First-principles data

## Cu2C3S3(110) surface (P-1), S termination above S and CuCS
r2SCAN results
work function φ: 5.49 eV

## SrMg5Ga2 (Immm)
r2SCAN results
principal EFG component Vzz at the Sr site: 4.76 ×10²¹ V/m²
EFG asymmetry parameter η at the Sr site: 0.22
abs(CQ) for Sr: 35.1 MHz
maximum strontium nuclear quadrupole resonance (NQR) frequency: 5.83 MHz
principal EFG component Vzz at the Ga site: 1.54 ×10²¹ V/m²
EFG asymmetry parameter η at the Ga site: 0.13

## P6/mmm VB2(10-11) on P6322 CaTa4O11(10-12)
r2SCAN+rVV10 with HSE06 band edges results
remark: this method failed a lab check: a barrier's change between two metals on one substrate
electron Schottky barrier: 1.44 eV
hole Schottky barrier: 3.52 eV

## GeSe (R-3m), freestanding sheet, number of layers: 1
r2SCAN+rVV10 results
energy of cleavage: 0.49 J m-2

## Ba3Zn3Ga (C2/m)
r2SCAN results
5p orbital population per Ba atom (occupied states): 6.0
EF-referenced center of mass of the occupied Ba 5p partial DOS: -14.20 eV
3d orbital population per Zn atom (occupied states): 10
EF-referenced center of mass of the occupied Zn 3d partial DOS: -7.27 eV
4s orbital population per Ga atom (occupied states): 1.7
EF-referenced center of mass of the occupied Ga 4s partial DOS: -5.87 eV

## amorphous Si88B12 oxynitride with 84% N
r2SCAN with HSE06's shift results
remark: a learned potential made the glass
calculated Eg (Tauc): 4.574 eV
index of refraction at 633 nm: 1.951

## ZrTiMn2Co2Ga2 (P-4m2), SL with (m, n) = (2, 2)
PBEsol+DMFT results
maximum long-time d-shell magnetic moment in the paramagnetic phase: 1.831 μ_B
largest equal-time local magnetic moment of any d shell: 2.475 μ_B
mass enhancement m*/m: 2.240

## B20 CoSi (P213), -1.5% uniaxial strain along [111]
PBEsol results
lowest optical-branch frequency at the BZ center (negative for an imaginary mode): 203.9 1/cm

## monoclinic HfO2 (P21/c), La on Hf's site next to Nb on Hf's site
HSE06 results
association energy (Fermi level in the middle of the gap, > 0 is attractive): 0.38 eV
association energy (Fermi level at the conduction band minimum, > 0 is attractive): -0.11 eV
association energy (neutral pair from neutral constituents, > 0 is attractive): 3.40 eV

## CuAu2F8 (P-1)
r2SCAN+U+rVV10 results
calculated smallest direct gap: 2.04 eV
calculated fundamental gap including spin–orbit effects: 1.84 eV

## C9H10NO12Tb (P-1)
r2SCAN+rVV10 shifted to the HSE06 gap results
refractive index extrapolated to infinite wavelength: 1.69
high-frequency dielectric constant: 2.84
index of refraction at 589 nm: 1.72
long-wavelength Δn: 0.198
birefringence Δn at 589 nm: 0.223
Abbe no.: 31

## VZn2In (P4/mmm)
r2SCAN results
optical reflectivity R at 450 nm: 49 %
optical reflectivity R at 550 nm: 52 %
optical reflectivity R at 633 nm: 52 %
optical reflectivity R at 650 nm: 52 %

## Lu5C (R-3m)
r2SCAN results
volume: 25.0 Å3/atom

## RbZnBr3 (Cmc2_1)
HSE06 results
calculated band gap: 4.81 eV

## ScMo5 (C2/m), +1.5% isotropic strain within the (001) plane
PBEsol results
volume: 16.1 Å3/atom

## Al2NP (R3m), -3.6% isotropic strain within the (0001) plane
SCAN0 results
calculated direct gap Eg,dir: 0.672 eV